HSE run on K2PbHgCl6 [R3] finished: CBM effective mass = 0.46 m₀